Formula	Space group	Theory	Mean electron effective mass [electron masses]
Sr3BiN	P63/mmc, No. 194	r2SCAN+rVV10	0.12